Simulation summary

Ag24BeCa7F48 (space group Cm)
functional: r2SCAN
remark: the magnetic order is undecided
net magnetic moment per formula unit: 8.0 μB

As2SeTe2 (space group C2/m)
functional: r2SCAN+D4
total magnetic moment: 0.00 μB per formula unit